Formula & Symmetry & Functional & Result \\
\hline
WFe2 & P63/mmc & r2SCAN meta-GGA & energy above hull 133 meV/atom; cohesive energy 5.63 eV/atom; states at Fermi level 0.66 per eV per atom; unenhanced Sommerfeld coefficient 4.71 mJ/(mol K²); density 12.68 g/cm³; formation energy with spin-orbit coupling 0.139 eV/atom \\
orthorhombic Mg14FeZn & #38 & r2SCAN meta-GGA & energy above hull 89 meV/atom; cohesive energy 1.81 eV/atom; states at Fermi level 0.40 per eV per atom; unenhanced Sommerfeld coefficient 15.2 mJ/(mol K²); density 2.28 g/cm³ \\